{"compound": "CuInAlTe4", "space_group": "P21/m, no. 11", "method": "r2SCAN+rVV10", "unit cell volume [Å³]": 842.5, "number of atoms in the cell": 28}
{"compound": "hexagonal perovskite Ba5Nb4O15", "method": "r2SCAN0", "unit cell volume (Z = 1) [Å³]": 340.1, "volume per atom [Å³]": 14.17}